Calculated properties

Se (space group P3_121, #152) was studied in PBE+D3(BJ), where its volume of the conventional unit cell (3 atoms) equals 72.98 Å³.
Within r2SCAN, Ca4Zr3O10 (space group I4/mmm) is found to have a unit-cell volume (Z = 2) of 479.8 Å³ and a volume per atom of 14.11 Å³.
Within PBE, InCl3 (space group C2/m, #12) is found to have a volume of the unit cell (Z = 4) of 515.2 Å³ and a volume per atom of 32.20 Å³.
TiHfIr2 (space group P4/mmm) was studied in PBEsol, where its unit-cell volume equals 62.88 Å³ and its number of formula units Z equals 1.
Within r2SCAN, Ho5Ir3 (space group P6_3/mcm, #193) is found to have a unit-cell volume of 361.9 Å³ and a number of atoms in the cell of 16.
Mn4CoNiCu2Sb4 (space group I-42m, #121) was studied in MACE-MPA-0 (machine-learned potential), where its volume of the conventional unit cell (24 atoms) equals 429.7 Å³ and its volume per atom equals 17.90 Å³.
Within r2SCAN+D3(BJ), ordered Hf3Zr0.5Ti0.5N (space group Fm-3m, #225) is found to have a unit cell volume (40 atoms) of 708.5 Å³.
CoMn3Te4 (space group I-42m, #121) was studied in r2SCAN+rVV10, where its volume of the conventional unit cell (16 atoms) equals 447.4 Å³.
Within AM05, MgCdZnTe3 (space group R3m, #160) is found to have a cell volume (hexagonal axes) of 580.1 Å³, a number of atoms in the cell of 18 and a volume per atom of 32.23 Å³.
Within LDA, OsRuSb4 (space group P2/m, #10) is found to have a volume of the conventional unit cell of 127.3 Å³ and a number of formula units Z of 1.
ordered Na0.75Li0.25VO3 (space group C2, #5) was studied in PBE+U, where its conventional cell volume (40 atoms) equals 580.0 Å³.
Within r2SCAN+D3(BJ), Sn2PtS4Se2 (space group P3m1) is found to have a unit-cell volume of 202.8 Å³ and a number of atoms in the cell of 9.
Cs2OsO4 (space group I-42m, #121) was studied in PBEsol0, where its unit-cell volume equals 391.5 Å³ and its number of atoms in the cell equals 14.
Within WC, C14 Laves phase HfCr2 is found to have a unit-cell volume (12 atoms) of 172.8 Å³.
Ba2SrTi2O7 (space group I4/mmm, #139) was studied in r2SCAN, where its unit cell volume equals 332.9 Å³ and its number of atoms in the cell equals 24.
Within PBEsol, Ag3Cu3SnBi (space group Pmm2, #25) is found to have a unit-cell volume of 136.8 Å³, a number of formula units Z of 1 and a volume per atom of 17.11 Å³.
Cs3OBr (space group P63/mmc) was studied in r2SCAN+rVV10, where its unit cell volume equals 359.5 Å³, its number of formula units Z equals 2 and its volume per atom equals 35.95 Å³.
Within r2SCAN+U, NiBF6 (space group P-1, #2) is found to have a volume of the conventional unit cell (32 atoms) of 362.6 Å³.
Hf4Zr2CO2 (space group C2/m, #12) was studied in vdW-DF2, where its unit cell volume (18 atoms) equals 302.4 Å³ and its volume per atom equals 16.80 Å³.
Within r2SCAN+rVV10, C18H15BrF3NO (space group P1) is found to have a unit cell volume of 393.1 Å³ and a number of formula units Z of 1.
V3Te2 (space group I4/mmm) was studied in r2SCAN+rVV10, where its volume of the unit cell (Z = 2) equals 198.3 Å³ and its volume per atom equals 19.83 Å³.
Within PET-MAD-S 1.6 (machine-learned potential), HfZrB2 (space group Pmc2_1, #26) is found to have a unit cell volume of 105.9 Å³ and a number of formula units Z of 2.
Within PBE, LaIrTe (space group P2_13, #198) is found to have a cell volume of 320.6 Å³ and a number of formula units Z of 4.
Within PBE, Ho3Co2Si3 (space group Cmcm, #63) is found to have a unit cell volume of 572.8 Å³, a number of formula units Z of 4 and a volume per atom of 17.90 Å³.